Task: estimate the DFT-r2SCAN result for Ta₆WFe₆ (R-3m).
Answer: conventional cell volume (hexagonal axes, Z = 3) 572.5 Å³

Q: What does EAM (force field) give for Au₃Ag (I4/mmm)?
A: The conventional cell volume is 134.4 Å³ and the number of formula units Z is 2.

Task: estimate the DFT (LDA) result for BaCaSe₂ (R-3m).
Answer: conventional cell volume (hexagonal axes) 349.7 Å³ and number of formula units Z 3

Task: estimate the DFT-r2SCAN result for NaZr₈TaC₈Sb₂ (R-3m).
Answer: conventional cell volume (hexagonal axes, Z = 3) 898.2 Å³